First-principles data

CoFe<sub>7</sub> (P4/mmm)
functional: r²SCAN+rVV10
unit-cell volume: 91.36 Å³
number of formula units Z: 1
volume per atom: 11.42 Å³

VTiO<sub>4</sub> (P2<sub>1</sub>2<sub>1</sub>2<sub>1</sub>)
functional: r2SCAN
unit-cell volume (Z = 4): 251.2 Å³

AlFe<sub>4</sub>Sc<sub>3</sub>Ge (I2<sub>1</sub>2<sub>1</sub>2<sub>1</sub>)
functional: r2SCAN
volume of the unit cell (36 atoms): 557.6 Å³

MoTa<sub>3</sub> (P2/m)
functional: rev-vdW-DF2
volume of the unit cell (Z = 1): 69.15 Å³

ScAgO<sub>2</sub> (C2/m)
functional: BEEF-vdW
unit-cell volume: 115.2 Å³
number of atoms in the cell: 8

CaSn2S3 (P-3m1)
functional: SevenNet-0 (machine-learned potential)
volume of the conventional unit cell: 148.5 Å³
number of atoms in the cell: 6

NiBa<sub>4</sub>SbO<sub>8</sub> (Cmmm)
functional: r²SCAN+U
cell volume V (Z = 2): 436.5 Å³

OsK<sub>2</sub>O<sub>2</sub>Cl<sub>4</sub> (I4/mmm)
functional: PBEsol
volume of the conventional unit cell: 420.5 Å³
number of atoms in the cell: 18

Sr2RuSbO6 (P21/c)
functional: r2SCAN
cell volume V (Z = 2): 254.2 Å³

ThSi2-type ErSi<sub>2</sub>
functional: r2SCAN
unit-cell volume (Z = 4): 224.2 Å³
volume per atom: 18.68 Å³

Nb<sub>2</sub>Rb<sub>3</sub>AsSe<sub>11</sub> (Cc)
functional: PBEsol
cell volume: 1953 Å³
number of formula units Z: 4

Bi<sub>4</sub>Nb<sub>3</sub>Ta (Pmm2)
functional: PET-MAD-S 1.6 (machine-learned potential)
unit cell volume: 183.9 Å³
number of atoms in the cell: 8

Ba3Rh2Ga9 (Immm)
functional: r2SCAN
unit-cell volume (Z = 2): 632.0 Å³
volume per atom: 22.57 Å³

Ti<sub>2</sub>ZrHfAs<sub>2</sub> (I4mm)
functional: PET-OMAD-S (machine-learned potential)
cell volume V: 204.4 Å³
number of formula units Z: 2

Al<sub>4</sub>TiSc (F-43m)
functional: r2SCAN
cell volume: 406.6 Å³
number of atoms in the cell: 24

BaO<sub>4</sub> (C2)
functional: r2SCAN
unit cell volume (10 atoms): 154.2 Å³